Task: estimate the r²SCAN result for Pt4TiZr2Sb4 [I-42m].
Answer: quadrupole coupling size (Ti) 6.44 MHz and highest NQR line (Ti) 1.38 MHz

Q: What does r²SCAN give for KZn2BO3Cl2 [R32]?
A: The gap slope with pressure is 51.5 meV/GPa, the computed gap slope with log volume is -1.39 eV, the computed least direct gap slope with log volume is -0.98 eV and the hydrostatic bulk modulus is 27.0 GPa.

Task: estimate the r2SCAN+rVV10 shifted to the HSE06 gap result for Al5AgTe8 [C2].
Answer: computed onset above band gap 0.65 eV, onset of direct absorption at 10 per μm 2.92 eV, direct absorption at 589 nm 0.61 per μm and efficiency of an ideal solar cell 0.5 μm thick by direct absorption 14.1 %

Q: What does r2SCAN+rVV10 give for Sr3Ag2Sb4 [C2/m]?
A: The plasma frequency is 1.06 eV, the rms Fermi velocity is 4.42 ×10⁵ m/s, the resistivity times mean free path is 215 ×10⁻¹⁶ Ω m², the lowest plasma frequency is 0.29 eV, the highest plasma frequency is 1.42 eV and the resistivity times mean free path along best axis is 143 ×10⁻¹⁶ Ω m².

Task: estimate the r²SCAN result for Co6Zn2CN [P4/mmm].
Answer: states at the Fermi level per eV per atom of its element (Co 3d) 0.72, states at the Fermi level per eV per atom of its element (Zn 3d) 0.014, states at the Fermi level per eV per atom of its element (C 2p) 0.15 and states at the Fermi level per eV per atom of its element (N 2p) 0.10

Q: What does r2SCAN with HSE06 band edges give for Fe replacing Tm in AgTmSe2 [P2_12_12_1] (in the growth that favours it most) (remark: further charges may be stable)?
A: The formation energy with Fermi level in mid gap is 0.59 eV.

Task: estimate the r²SCAN result for TaMnCu6 [Fm-3m].
Answer: volume 13.1 Å³ per atom

Q: What does GGA-PBEsol give for ZnPtSr2 [P4/mmm]?
A: The density of states within about 0.2 eV of the Fermi level is 0.585 states/eV per atom, the shear modulus (Hill average) is 21.89 GPa, the Young's modulus (Hill average) is 55.90 GPa, the Drude plasma energy (mean over directions) is 5.019 eV, the Drude plasma energy (in the basal plane) is 4.915 eV and the Drude plasma energy (along c) is 5.221 eV.

Task: estimate the r²SCAN result for Mn2CeSi2 [I4/mmm].
Answer: energy of the cheapest swap of two unlike atoms 1.09 eV

Q: What does r²SCAN give for TiSrSb [I4/mmm] (+1% biaxial strain in the (110) plane)?
A: The lowest optical phonon at the zone centre (negative if imaginary) is 78.39 cm⁻¹.

Q: What does r²SCAN give for MgHf3CN3 [Pm-3m]?
A: The energy of formation is -1.67 eV per atom.

Task: estimate the r²SCAN result for Sr3Ni4As4 [Immm].
Answer: mean interband ε2 from 800 to 2500 nm 20